Simulation summary

triclinic VReO$_{6}$ (P1)
functional: r2SCANh
volume of the conventional unit cell: 104.2 Å³
number of formula units Z: 1
volume per atom: 13.02 Å³